Calculations on ZrVN2 (No. 123) with SevenNet-l3i5 (machine-learned potential) yield a unit cell volume (Z = 1) of 43.45 Å³ and a volume per atom of 10.86 Å³.
Calculations on Mg3F2Br4 (No. 139) with DFT-PBEsol yield a unit cell volume (18 atoms) of 451.3 Å³ and a volume per atom of 25.07 Å³.
With GAM, we obtain for In2Al5Sb4As3 (No. 160) a unit cell volume (hexagonal axes, Z = 3) of 1254 Å³.
With r2SCAN+U+rVV10, we obtain for NiBrCl2 (No. 2) a unit cell volume of 193.9 Å³ and a number of atoms in the cell of 8.
With DFT-PBEsol, we obtain for NbV2Mo (No. 123) a unit cell volume of 58.44 Å³ and a number of atoms in the cell of 4.
Calculations on Hg4Se3S (No. 215) with PET-MAD-S 1.6 (machine-learned potential) yield a unit cell volume of 230.8 Å³ and a number of formula units Z of 1.
Calculations on ErIrP (Pnma) with DFT-PBEsol yield a unit cell volume of 194.9 Å³ and a number of atoms in the cell of 12.
With MACE-MPA-0 (machine-learned potential), we obtain for BaInSn4 (Immm) a unit cell volume (Z = 2) of 374.9 Å³ and a volume per atom of 31.24 Å³.
Calculations on CaSrZr2O6 (No. 65) with DFT-PBE yield a unit cell volume of 277.5 Å³ and a number of formula units Z of 2.
With r2SCAN+D3(BJ), we obtain for SiSe2 (No. 15) a unit cell volume (12 atoms) of 336.3 Å³.
Calculations on Hf2TiGeO8 (No. 3) with DFT-PBE yield a unit cell volume (Z = 1) of 152.7 Å³.
Calculations on TiNbNiAu (No. 99) with DFT (r2SCAN) yield a unit cell volume (4 atoms) of 62.08 Å³.
With DFT-PBE, we obtain for Cr2Nb4Si5 (No. 72) a unit cell volume (44 atoms) of 637.1 Å³.
Calculations on Ti2V3Mn (No. 166) with hybrid DFT (HSE06) yield a unit cell volume (hexagonal axes) of 250.7 Å³, a number of formula units Z of 3 and a volume per atom of 13.93 Å³.
Calculations on Hf2ON2 (P-3m1) with DFT (r2SCAN) yield a unit cell volume of 59.25 Å³, a number of atoms in the cell of 5 and a volume per atom of 11.85 Å³.
Calculations on ZnTe (F-43m) with SevenNet-l3i5+D3(BJ) (machine-learned potential) yield a unit cell volume of 226.6 Å³ and a number of formula units Z of 4.